Q: What does r²SCAN+rVV10 give for Be2PbTl2F8 (R-3m, rhombohedral)?
A: The hole mass (in the ab plane) is 4.1 m_e and the hole mass (along c) is 5.4 m_e.